First-principles data

At the HSE06 level, PuNa3Sb2Te6 [C2/m] shows a theoretical smallest valence-to-conduction band separation at the same k-point of 1.74 eV. At the the RPA on formation and cohesion (on r²SCAN's orbitals) level, BaSCl [Immm] shows a RPA atomization energy per atom of 4.19 eV/atom and a RPA-calculated E_form of -2.29 eV/atom. At the r²SCAN level, Fe4CoGa [P4/mmm] shows an elastic shear modulus of 57 GPa. According to r²SCAN, Sn3Li4Se8 [R-3m] has an avg. Bader charge (Li) of 0.89 e, an avg. Bader charge (Sn) of 1.43 e and an avg. Bader charge (Se) of -0.98 e. According to r²SCAN+U, CH3CeO7S [P43] has a bulk modulus divided by modulus of rigidity of 1.54, a longitudinal acoustic velocity of 4.36 km/s, a transverse elastic wave velocity vt of 2.57 km/s, a mean sound speed of 2.85 km/s, a Debye temperature of 381 K and a κph,min of 1.1 W m-1 K-1. According to PBEsol, In2GaAl3P6 [C222] has a bulk modulus of 79 GPa. According to r²SCAN, AuPd [Pm-3m] has an ε″ (interband, 3 eV) of 9.4 and an ε″ (interband, 5 eV) of 4.5. At the r²SCAN+SOC level, WBa2O3F4 [Cc] shows a spin-splitting energy ΔE (VB) of 1 meV, a conduction-band spin splitting of 24 meV and a coefficient α of the linear-in-k spin splitting in the conduction band of 0.24 eV Å. According to r²SCAN+rVV10 with HSE06 band edges, the tetragonal Ag2BaGeS4(001)/cubic CaSe(100) interface has a valence band offset (Ag2BaGeS4 relative to CaSe) of 0.208 eV and a conduction band offset (Ag2BaGeS4 relative to CaSe) of -1.01 eV. At the r²SCAN level, Pt4SrSi12 [Im-3] shows a Pt 5d orbital occupancy per atom of 8.9, an EF-referenced center of mass of the occupied Pt 5d partial DOS of -4.22 eV, a Si 3p orbital occupancy per atom of 2.7 and an EF-referenced center of mass of the occupied Si 3p partial DOS of -3.40 eV. According to r²SCAN+U, FeCu5O4 [P-1] has a volumetric mass density of 5.27 g cm⁻³ and a formation energy ΔEcp relative to the most competing phases of 58 meV/atom. According to r²SCAN+U, CrInCs2F6 [Fm-3m] has a main component Vzz of the EFG tensor at F of 8.28 ×10²¹ V/m² and a F-site field-gradient asymmetry parameter of 0.00.